Computed values

## tetradymite-type Bi2Te2Se
r2SCAN+rVV10 results
specific heat at 300 K: 0.165 J/(g K)

## orthorhombic Y5Al2Sb2 (Cmce, No. 64)
r2SCAN+rVV10 results
remark: metallic, and in good metals electrons carry most of the heat
bulk over shear modulus: 1.92
longitudinal sound speed: 4.72 km/s
transverse sound speed: 2.61 km/s
mean sound speed: 2.91 km/s
Debye temperature: 288 K
minimum lattice thermal conductivity: 0.61 W/(m K)

## BaAu2GaSn (P4/nmm)
r²SCAN results
states at the Fermi level: 0.54 per eV per atom

## wurtzite CuH, mobile holes (h⁺)
HSE06 + SOC results
Seebeck coefficient at 600 K (doping 1e+18 per cm³): 639 μV/K
Seebeck coefficient at 600 K (doping 1e+19 per cm³): 442 μV/K
Seebeck coefficient at 600 K (doping 1e+20 per cm³): 253 μV/K
Seebeck coefficient at 600 K (doping 1e+21 per cm³): 104 μV/K

## orthorhombic La2MgRh2 (Immm, No. 71)
r²SCAN results
wavelength (dip in reflectance): 490 nm
reflectance (dip in reflectance): 47 %

## monoclinic Rb3AsO3S (P21/m, No. 11)
r²SCAN results
quadrupole coupling size (S): 29.8 MHz
highest NQR line (S): 14.9 MHz

## triclinic C4H6N2O7SSr (P-1, No. 2)
r2SCAN+rVV10 results
electron mass (at 15° from [111]): 17 m_e

## monoclinic K3YSc2S6 (C2/m, No. 12)
r²SCAN results
electron mass (along b): 0.64 m_e
electron mass (at 4° from a): 0.67 m_e
electron mass (at 4° from the normal to the ab plane): 1.1 m_e